{"compound": "orthorhombic Zn3Se2Te", "space_group": "F222, orthorhombic", "method": "Stillinger-Weber (force field)", "G_Hill [GPa]": 31.08, "Hill-averaged Young's modulus [GPa]": 81.78, "elastic stiffness constant C11 [GPa]": 132.2, "elastic stiffness constant C12 [GPa]": 45.38, "elastic stiffness constant C13 [GPa]": 54.65, "elastic stiffness constant C33 [GPa]": 97.07}
{"compound": "orthorhombic mercury zinc sulfide HgZnS2", "space_group": "Pmn21, orthorhombic", "system": "point defect Li_{Zn}", "method": "HSE", "acceptor level (0/-) above E_v [eV]": 0.03, "acceptor level (0/-) below E_c [eV]": 1.46}
{"compound": "ScAl3 (110) (Pm-3m)/Ca2SiO4 (100) (Pnma) interface", "method": "r²SCAN+rVV10 with HSE06 band edges", "remark": "this method failed a lab check: a barrier's change between two metals on one substrate", "n-SBH [eV]": 1.59, "p-SBH [eV]": 4.34}
{"compound": "ZrNbTe3", "space_group": "C2/m", "method": "r²SCAN+rVV10", "density of states at the Fermi level with spin-orbit coupling [per eV per atom]": 0.31}
{"compound": "monoclinic calcium gold bromide CaAuBr4", "space_group": "P21/c, monoclinic", "method": "HSE", "calculated minimum direct band gap [eV]": 1.28, "calculated E_g^SOC [eV]": 1.28}
{"compound": "monoclinic calcium niobium fluoride CaNbF6(100) slab", "space_group": "C2/m, monoclinic", "system": "F-terminated, with CaNbF4 beneath", "method": "r²SCAN", "outward relaxation of surface F atoms relative to the slab center [Å]": -0.02}
{"compound": "trigonal actinium cobalt rhodium oxide AcCoRhO6", "space_group": "P312, trigonal", "method": "r²SCAN+U", "Néel transition temperature [K]": 133, "mean-field ordering temperature [K]": 170, "Θ_CW [K]": 86, "total magnon bandwidth W_mag [meV]": 41, "maximum magnon propagation speed [km s⁻¹]": 8.3, "minimum magnon velocity v_min [km s⁻¹]": 6.0}
{"compound": "tetragonal V4SbSe8", "space_group": "I-4m2, tetragonal", "method": "r²SCAN", "ω_p [eV]": 1.86, "root mean square (RMS) electron velocity on the Fermi surface [×10⁵ m/s]": 3.59, "product of resistivity and mean free path [×10⁻¹⁶ Ω m²]": 61.4, "plasma frequency along the direction where it is lowest [eV]": 1.85, "maximum plasma frequency [eV]": 1.87, "ρλ along the most favorable axis [×10⁻¹⁶ Ω m²]": 56.9}
{"compound": "tetragonal intermetallic Y2Ni2Pt5Al", "space_group": "P4/mbm, tetragonal", "method": "r²SCAN", "Y 4d PDOS per atom integrated over occupied states": 2.1, "barycentre of the filled part of the Y 4d band referenced to the Fermi energy [eV]": -3.33, "Ni 3d PDOS per atom integrated over occupied states": 8.9, "barycentre of the filled part of the Ni 3d band referenced to the Fermi energy [eV]": -1.68, "Pt 5d PDOS per atom integrated over occupied states": 9.0, "barycentre of the filled part of the Pt 5d band referenced to the Fermi energy [eV]": -3.55}
{"compound": "monoclinic copper molybdenum oxide Cu2MoO5", "space_group": "C2/m, monoclinic", "method": "r²SCAN", "mean phonon frequency ⟨ω⟩ for Cu atoms [cm^-1]": 189, "mean phonon frequency ⟨ω⟩ for Mo atoms [cm^-1]": 288, "mean phonon frequency ⟨ω⟩ for O atoms [cm^-1]": 431}
{"compound": "Fe2Pt8Al", "space_group": "C2/m", "method": "r²SCAN", "shortest Fe–Pt distance [Å]": 2.63, "shortest Pt–Al distance [Å]": 2.66}
{"compound": "orthorhombic copper magnesium selenide CuMg2Se6", "space_group": "Pbca, orthorhombic", "method": "r²SCAN+rVV10", "remark": "the magnetic order is undecided", "maximum local magnetic moment [μB]": 0.07, "magnetisation μ_0M [T]": 0.01, "abs(P(E_F)) [%]": 7, "min(E_non-FM) − E_FM [meV per magnetic atom]": 1}
{"compound": "tetragonal barium silver silicide BaAg3Si", "space_group": "I4mm, tetragonal", "method": "r²SCAN", "V/N [Å³/atom]": 23}
{"compound": "ZrWSe4", "space_group": "P2/m", "method": "r²SCAN+rVV10", "mean bond length between the Zr site and its 6 nearest neighbours [Å]": 2.661}
{"compound": "trigonal lithium silver lutetium telluride Li3AgLu4Te8", "space_group": "P-3m1, trigonal", "method": "r²SCAN", "formation energy per atom [eV per atom]": -1.4}
{"compound": "trigonal TaPt2S3Se3", "space_group": "P3m1, trigonal", "method": "rMS-RPBEl", "DOS within ~0.2 eV of E_F [states/eV per atom]": 0.237}
{"compound": "orthorhombic titanium telluride TiTe5", "space_group": "Cmcm, orthorhombic", "method": "r²SCAN+rVV10", "magnetization M [μB per atom]": 0.0}
{"compound": "ZnSiGeO5", "space_group": "C2/c", "method": "r²SCAN+D3(BJ)", "average high-frequency dielectric constant": 3.394, "directionally averaged long-wavelength refractive index": 1.842}
{"compound": "tetragonal intermetallic WAuNi2", "space_group": "I-4m2, tetragonal", "method": "DFT-LDA", "DOS within ~0.2 eV of E_F [states/eV per atom]": 0.774, "average Fermi velocity [10⁵ m/s]": 2.676}
{"compound": "cubic lithium lutetium palladium germanide LiLuPdGe", "space_group": "F-43m, cubic", "method": "r²SCAN", "harmonic mean of the directional hole effective masses [mₑ]": 0.194}
{"compound": "monoclinic intermetallic Pt8Cu2Au", "space_group": "C2/m, monoclinic", "method": "r²SCAN", "ρλ along the worst axis [×10⁻¹⁶ Ω m²]": 15.6}
{"compound": "perovskite DyNiO3", "space_group": "Pnma, orthorhombic", "method": "r²SCAN+U", "mean Bader effective charge Q_B of Dy [e]": 2.21, "mean Bader effective charge Q_B of Ni [e]": 1.43, "mean Bader effective charge Q_B of O [e]": -1.21}
{"compound": "orthorhombic intermetallic TiMn5Co6", "space_group": "Immm, orthorhombic", "method": "r²SCAN", "11 component of the elastic stiffness tensor in Voigt notation [GPa]": 347, "12 component of the elastic stiffness tensor in Voigt notation [GPa]": 140, "13 component of the elastic stiffness tensor in Voigt notation [GPa]": 97.1, "22 component of the elastic stiffness tensor in Voigt notation [GPa]": 305, "23 component of the elastic stiffness tensor in Voigt notation [GPa]": 138, "33 component of the elastic stiffness tensor in Voigt notation [GPa]": 344}
{"compound": "double perovskite Sr2NdSbO6", "method": "GW (G₀W₀@r²SCAN)", "remark": "4f levels left out", "calculated bandgap [eV]": 6.2}